Calculated properties

When Fe5Co3Ni2 (space group C2/m) is calculated with r²SCAN, the N(E) within ~0.4 eV of EF is 0.665 states/eV per atom, the spin polarisation of the electronic states near the Fermi level is -59.67 % and the largest atomic spin magnetic moment is 3.042 μB.